Simulation summary

Calculations on the nickel vanadium fluoride NiV2F12 (P-1, triclinic) with r2SCAN+U+rVV10 yield an in-plane mh* of 9.4 m₀, an effective hole mass for density of states calculations of 9.1 m₀, an effective density of states in the valence band at 300 K of 6.9e+20 cm⁻³, an energy offset ΔE to the next same-spin valence band of 0.01 eV and an absolute energy difference between the majority- and minority-spin VBMs of 0.30 eV.